Calculated properties

Rb<sub>2</sub>PoCl<sub>4</sub> in I4/mmm
functional: r2SCAN+rVV10 shifted to the HSE06 gap
ordinary index n<sub>o</sub> at 589 nm (E ⊥ c): 1.98
refractive index along the c axis at 589 nm: 1.67

Sr-Mn-Al compound SrMn<sub>2</sub>Al<sub>9</sub> in P6/mmm
functional: DFT-PBEsol
near-Fermi-level density of states (DOS, window half-width ≈ 0.4 eV): 0.486 states/eV per atom
spin polarization around the Fermi energy: -23.15 %
maximum site-projected spin moment: 1.283 Bohr magnetons

Rb<sub>3</sub>AgTe<sub>2</sub> (rubidium silver telluride) in R-3c
functional: r2SCAN+rVV10
energy above the convex hull: 40 meV/atom
atomization energy per atom: 2.71 eV per atom
mass density: 3.74 g cm⁻³
spin-orbit-corrected formation energy per atom: -0.928 eV per atom

ordered Ga<sub>0.5</sub>Al<sub>0.5</sub>N in Pmc2<sub>1</sub>, CB electrons
functional: r2SCAN + SOC
peak thermoelectric power factor per relaxation time at 300 K: 2.1 ×10¹⁰ W/(m K² s)
peak thermoelectric power factor per relaxation time at 600 K: 5.7 ×10¹⁰ W/(m K² s)
peak thermoelectric power factor per relaxation time at 900 K: 10 ×10¹⁰ W/(m K² s)

tetragonal rutile stannic oxide
functional: a model fitted to full electron-phonon transport (PBEsol, on bands fitted to HSE06's)
peak directionally averaged thermoelectric power factor for electrons, predicted by a model fit to full matrix elements: 4.6 μW/(cm K²)

C<sub>4</sub>H<sub>12</sub>N<sub>2</sub>O<sub>10</sub>P<sub>2</sub>V<sub>2</sub>(001) surface in P2<sub>1</sub>/c, terminated by a half layer of H, with 2 H and VO beneath
functional: r2SCAN+U+rVV10
V magnetic moment (topmost sites, within atomic spheres): 0.68 Bohr magnetons

chalcopyrite In<sub>0.5</sub>Ga<sub>0.5</sub>P
functional: r2SCAN + SOC
valence-band Δ<sub>SO</sub>: 0.090 eV
valence-band spin splitting Δ<sub>v</sub>: 0.00 meV
spin-orbit-induced spin splitting in the conduction band: 0.00 meV

Sc-Pt-Ga compound ScPt<sub>6</sub>Ga in P4/mmm
functional: DFT-r2SCAN
EFG tensor eigenvalue V<sub>zz</sub> for Sc: 0.11 ×10²¹ V/m²
scandium electric field gradient (EFG) asymmetry parameter: 0.00
absolute value of eQV_zz/h at the scandium nucleus: 0.580 MHz
highest Sc NQR frequency: 0.124 MHz
EFG tensor eigenvalue V<sub>zz</sub> for Ga: -0.13 ×10²¹ V/m²
gallium electric field gradient (EFG) asymmetry parameter: 0.00

Y-Cu-Al compound Y<sub>2</sub>CuAl in P4/mmm
functional: DFT-HSE06
near-Fermi-level density of states (DOS, window half-width ≈ 0.2 eV): 0.473 states/eV per atom
mean Fermi velocity ⟨v<sub>F</sub>⟩: 4.666 10⁵ m/s
Hill shear modulus: 41.57 GPa
E<sub>Hill</sub>: 103.1 GPa
elastic constant C<sub>11</sub>: 107.9 GPa
elastic constant C<sub>12</sub>: 36.94 GPa

Hf2In4Ga in P4/mbm
functional: DFT-r2SCAN
450 nm reflectance: 54 %
550 nm reflectance: 54 %
633 nm reflectance: 54 %
650 nm reflectance: 55 %

Sc4GeAs2P in P2/m
functional: DFT-r2SCAN
DOS at E<sub>F</sub>: 0.27 per eV per atom

Rb<sub>2</sub>LiScH<sub>6</sub> (rubidium lithium scandium hydride) in Fm-3m
functional: RPA@r2SCAN
remark: doubtful: it includes the strain energy of another functional's geometry
heat of formation: -0.39 eV per atom

Ti2Si in I4/mcm
functional: DFT-r2SCAN
critical temperature T<sub>c</sub> (Coulomb pseudopotential μ* = 0.10): 0.00 K
critical temperature T<sub>c</sub> (Coulomb pseudopotential μ* = 0.16): 0.00 K

Al<sub>1.25</sub>Y<sub>0.75</sub>O<sub>3</sub> in R-3c, statistically disordered mixed crystal
functional: DFT-r2SCAN
remark: The cell didn't keep the structure that is given, since its atoms moved up to 1.3 Å from their sites, so its values are those of a distorted form
alloy mixing energy E<sub>mix</sub>: 120.5 meV/atom
interaction parameter Ω: 1.285 eV per shared site
mass density: 4.48 g cm⁻³
relative excess volume V^E/V<sub>Vegard</sub>: 4.7 %

Ca-Au-In compound Ca<sub>5</sub>Au<sub>2</sub>In in I4/mcm
functional: DFT-r2SCAN
average QTAIM charge of Ca: 1.31 e
average QTAIM charge of Au: -1.88 e
average QTAIM charge of In: -2.78 e

SrCuAs<sub>2</sub> (strontium copper arsenide) in P4/nmm
functional: DFT-r2SCAN
ω<sub>p</sub>: 4.64 eV
square root of the mean-square Fermi velocity: 5.45 ×10⁵ m/s
ρ<sub>0</sub> × λ: 15.9 ×10⁻¹⁶ Ω m²
ω<sub>p</sub>,min: 0.98 eV
maximum Drude plasma frequency: 5.64 eV
ρλ product along the best axis: 11.1 ×10⁻¹⁶ Ω m²